Simulation summary

Compound, Symmetry, Theory, Result
GePb8C, R3m, HSE12, "unit cell volume (hexagonal axes, Z = 3) 1035 Å³"
TaNb2Ga2, P4/mbm, r²SCAN+rVV10, unit cell volume 165.1 Å³; number of formula units Z 2
MgAl2SiP4, Cm, r²SCAN, unit cell volume (112 atoms) 2321 Å³
K3AgMo2O8, P-3m1, r²SCAN, unit cell volume 240.2 Å³; number of atoms in the cell 14; volume per atom 17.16 Å³
Cs2KCdCl5, Pmm2, r²SCAN+rVV10, unit cell volume 306.2 Å³; number of atoms in the cell 9
Rb2In3, I4/mmm, r²SCAN, unit cell volume 761.8 Å³; number of atoms in the cell 20
TiNbS2, P21/m, r²SCAN, unit cell volume 126.0 Å³; number of formula units Z 2
SrCu2SnSe4, Ama2, GGA-PBEsol, unit cell volume 783.5 Å³; number of atoms in the cell 32